| Crystal | Method | Remark | Allen–Feldman thermal conductivity κAF at T = 600 K [W/(m K)] |
|---|---|---|---|
| a-Si-La-O-N (cation ratio Si:La = 67:33, N/(N+O) = 0.55) | r²SCAN+rVV10 | a learned potential made the glass; this method failed its lab check; its conductivities tend to be low | 0.899 |